Computed values

| Crystal | Symmetry | Method | Remark | Result |
|---|---|---|---|---|
| L10 VIr | #123 | optB88-vdW | - | conventional cell volume 27.84 Å³; number of formula units Z 1 |
| monoclinic SbMnSe₃ | #12 | rev-vdW-DF2 | - | cell volume V 480.1 Å³; number of formula units Z 4 |
| Hg3MgSe4 | R3m | vdW-DF3-opt1 | - | volume of the unit cell (hexagonal axes) 685.3 Å³; number of atoms in the cell 24 |
| pseudobrookite-type MgTi₂O₅ | - | AM05 | - | cell volume V (Z = 4) 366.2 Å³ |
| TiMoN2 | Cc | PBEsol | - | volume of the unit cell 308.1 Å³; number of atoms in the cell 32; volume per atom 9.629 Å³ |
| orthorhombic HgCdSBr | #65 | BEEF-vdW | - | conventional cell volume 969.6 Å³; number of atoms in the cell 32 |
| orthorhombic NaMnSb₄ | #62 | PBE | - | cell volume V (Z = 4) 675.6 Å³ |
| CsRbPb2Cl6 | Pmn21 | LDA | - | unit cell volume 582.5 Å³; number of formula units Z 2; volume per atom 29.13 Å³ |
| L10 AuCu | - | r²SCAN+SOC | - | volume of the unit cell (2 atoms) 28.88 Å³ |
| orthorhombic Ru₃Co₂Rh₃ | #25 | PBEsol | - | volume of the conventional unit cell (8 atoms) 101.5 Å³ |
| tetragonal Ac₄Mg₃Cd | #123 | r²SCAN | - | unit cell volume (8 atoms) 279.2 Å³ |
| cubic ScZrRh₂ | #225 | PBEsol | - | unit-cell volume (Z = 4) 267.9 Å³ |
| trigonal Ba₃Ir₂H₁₂ | #164 | r²SCAN+rVV10 | - | unit cell volume 225.9 Å³; number of atoms in the cell 17 |
| 2H-Ag | - | EAM (force field) | - | conventional cell volume (2 atoms) 34.43 Å³ |
| BeSiAs2 | Amm2 | HSEsol | - | unit cell volume (Z = 8) 593.0 Å³ |
| monoclinic MgSb₂ | #11 | PBEsol | - | conventional cell volume 155.7 Å³; number of formula units Z 2; volume per atom 25.95 Å³ |
| tetragonal Sc₄Pd₅Ag | #123 | r²SCAN | - | volume of the conventional unit cell (Z = 1) 174.4 Å³; volume per atom 17.44 Å³ |
| hexagonal TaTiC₂ | #187 | PET-MAD-S 1.6 (machine-learned potential) | - | cell volume (12 atoms) 131.2 Å³; volume per atom 10.94 Å³ |
| tetragonal IrPt₄Pd₃ | #139 | PBEsol | - | conventional cell volume (16 atoms) 234.9 Å³ |
| tetragonal V₂Ir₃In | #123 | r²SCAN | - | unit cell volume 88.15 Å³; number of atoms in the cell 6 |
| rhombohedral PdAu₄Bi₁₀ | #166 | r²SCAN+rVV10 | - | cell volume (hexagonal axes) 1255 Å³; number of atoms in the cell 45 |
| tetragonal CaRuRhP₂ | #119 | r²SCAN-L | - | unit cell volume (10 atoms) 160.1 Å³ |
| trigonal In₂SnSTe₂ | #156 | optPBE-vdW | - | conventional cell volume 181.7 Å³; number of atoms in the cell 6 |
| CaMgAg2 | Fm-3m | r²SCAN | - | cell volume V (Z = 4) 346.6 Å³ |
| tetragonal GeS₂ | #122 | HSE06 | - | unit cell volume 296.2 Å³; number of formula units Z 4 |
| tetragonal Cu₃Ag | #139 | r²SCAN+rVV10 | - | volume of the conventional unit cell 102.0 Å³; number of formula units Z 2; volume per atom 12.75 Å³ |
| Pr2ReO5 | I4/m | r²SCAN | - | unit cell volume 471.7 Å³; number of formula units Z 4; volume per atom 14.74 Å³ |
| tetragonal PtAg₂Cu₃ | #99 | EAM (force field) | doubtful: it relaxed to a cell whose proportions differ from the given one's by over 8% | cell volume V 84.41 Å³; number of formula units Z 1 |
| tetragonal CuAgZn | #129 | r²SCAN | - | cell volume 84.54 Å³; number of atoms in the cell 6; volume per atom 14.09 Å³ |
| monoclinic MgAlPO₅ | #14 | r²SCAN | - | cell volume V (Z = 4) 396.6 Å³ |
| monoclinic VOI₂Br | #12 | r²SCAN+rVV10 | - | conventional cell volume (20 atoms) 531.8 Å³ |
| Zn4Ta2O9 | P-3c1 | r²SCAN | - | unit cell volume 327.9 Å³; number of atoms in the cell 30; volume per atom 10.93 Å³ |